{"formula": "AuAg3S2", "sg": "R32, #155", "xc": "r²SCAN", "remark": "signs depend on the cell's orientation", "second-harmonic coefficient (d11) [pm/V]": 28.1}
{"formula": "Sc3GaO6", "sg": "R-3", "case": "(21-34) surface", "xc": "band alignment in G0W0 (on r2SCAN's bands)", "surface ionisation energy by G0W0 at the most stable face [eV]": 7.61, "surface electron affinity by G0W0 [eV]": 0.47}
{"formula": "rhombohedral MoS2", "case": "+3.6% [1-100]/[0001] shear strain", "xc": "GFN1-xTB (tight binding)", "remark": "doubtful: it relaxed to a cell whose proportions differ from the given one's by over 8%", "lowest optical phonon at the zone centre (negative if imaginary) [cm⁻¹]": 239.8}
{"formula": "PdSb2O6", "sg": "P4_2/mnm, #136", "xc": "r²SCAN", "electrons per atom (filled shells, Pd 4d)": 8.4, "band centre from the valence band top (filled shells, Pd 4d) [eV]": -2.38, "electrons per atom (filled shells, Sb 5s)": 0.7, "band centre from the valence band top (filled shells, Sb 5s) [eV]": -9.87, "electrons per atom (filled shells, Sb 5p)": 1.1, "band centre from the valence band top (filled shells, Sb 5p) [eV]": -6.46}
{"formula": "Ir3Cr", "sg": "Pmmn, #59", "xc": "r²SCAN", "states at the Fermi level [per eV per atom]": 0.89}
{"formula": "C7H6AgClO3", "sg": "C2/c, #15", "xc": "r2SCAN+rVV10", "mean Bader charge (Ag) [e]": 0.61, "mean Bader charge (H) [e]": 0.27, "mean Bader charge (C) [e]": 0.24, "mean Bader charge (O) [e]": -1.23, "mean Bader charge (Cl) [e]": -0.24}
{"formula": "In2CaI2Br2", "sg": "C2/m, #12", "xc": "HSE", "computed band gap [eV]": 3.21}
{"formula": "GaAlO3", "sg": "R32", "xc": "r²SCAN", "strongest infrared line [cm-1]": 534, "strongest infrared line's intensity [km/mol]": 1427, "total infrared intensity [km/mol]": 3887, "highest polar longitudinal frequency [cm-1]": 812}
{"formula": "K2Pt(H2O2)(CN)4", "sg": "C2/c, #15", "xc": "r²SCAN", "electrons per atom (filled shells, K 3p)": 6.0, "band centre from the valence band top (filled shells, K 3p) [eV]": -12.89, "electrons per atom (filled shells, Pt 5d)": 8.5, "band centre from the valence band top (filled shells, Pt 5d) [eV]": -3.64, "electrons per atom (filled shells, C 2p)": 2.5, "band centre from the valence band top (filled shells, C 2p) [eV]": -4.59}
{"formula": "CdNaSb", "sg": "Pnma, #62", "case": "absolute temperature 300 K", "xc": "r2SCAN+rVV10", "lattice thermal conductivity [W/(m K)]": 1.0, "isotopically pure lattice thermal conductivity [W/(m K)]": 1.0, "lattice thermal conductivity in 100 nm grains [W/(m K)]": 0.81, "lattice thermal diffusivity [mm²/s]": 0.68, "isochoric heat capacity [MJ/(m³ K)]": 1.53, "heat capacity weighted anharmonic linewidth percent of frequency": 4.6}
{"formula": "(11-20) AgPdV2S4 surface", "sg": "P-3m1, #164", "case": "d_slab = 7.8 Å", "xc": "r²SCAN", "remark": "doubtful", "density of states within about 0.2 eV of the Fermi level [states/eV per atom]": 0.307, "spin polarisation near the Fermi level [%]": 41.40, "largest spin moment on one atom [μB]": 1.820}
{"formula": "TiHfN2", "sg": "P4/mmm, #123", "case": "absolute temperature 600 K", "xc": "r²SCAN", "median free path (heat carriers) [nm]": 38, "median speed (heat carriers) [km/s]": 3.1, "median lifetime (heat carriers) [ps]": 14}